Q: What does r2SCAN+rVV10 give for C16H12FeN6S4 (P21/c)?
A: The electric field gradient Vzz at Fe is -9.46 ×10²¹ V/m² and the quadrupole asymmetry parameter for iron is 0.57.

Task: estimate the DFT-r2SCAN result for Ni14MoTi (P4/mmm).
Answer: electric field gradient Vzz at Ti -0.52 ×10²¹ V/m², quadrupole asymmetry parameter for titanium 0.00, size of the Ti NMR quadrupolar coupling CQ 3.12 MHz, highest NQR transition frequency for Ti 0.668 MHz, electric field gradient Vzz at Mo 1.31 ×10²¹ V/m² and quadrupole asymmetry parameter for molybdenum 0.00